{"formula": "CuGeSbSe", "sg": "R3m, no. 160", "xc": "MACE-MPA-0 (machine-learned potential)", "lowest zone-center optical phonon frequency (negative if imaginary) [cm-1]": 47.99}
{"formula": "Al6Zn2Rh", "sg": "P-62m, no. 189", "xc": "HISS", "lowest zone-center optical phonon frequency (negative if imaginary) [cm-1]": 84.94}
{"formula": "AuV5", "sg": "Cmmm, no. 65", "xc": "r2SCAN", "lowest zone-center optical phonon frequency (negative if imaginary) [cm-1]": 118.7}
{"formula": "SrMgC2O6", "sg": "R-3", "case": "+1% biaxial strain in the (0001) plane", "xc": "r2SCAN", "lowest zone-center optical phonon frequency (negative if imaginary) [cm-1]": 87.64, "mean electronic dielectric constant ε_∞": 2.612, "mean long-wavelength refractive index": 1.616, "n_e − n_o": -0.171}
{"formula": "cinnabar-type CdTe", "sg": "P3121, no. 152", "xc": "BLYP", "lowest zone-center optical phonon frequency (negative if imaginary) [cm-1]": 19.76}
{"formula": "BiPbCaBa", "sg": "Pmmm, no. 47", "xc": "HSE06", "lowest zone-center optical phonon frequency (negative if imaginary) [cm-1]": 39.47}
{"formula": "AlFeGe", "sg": "I4mm, no. 107", "xc": "SevenNet-0 (machine-learned potential)", "lowest zone-center optical phonon frequency (negative if imaginary) [cm-1]": 137.9}
{"formula": "SnLiCo2", "sg": "Fm-3m, no. 225", "xc": "PET-OMat-S (machine-learned potential)", "lowest zone-center optical phonon frequency (negative if imaginary) [cm-1]": 177.3}